- strontium tin selenide (SrSnSe2) (space group P4/mmm): PET-MAD-S 1.6 (machine-learned potential) conventional cell volume 116.5 Å³, number of formula units Z 1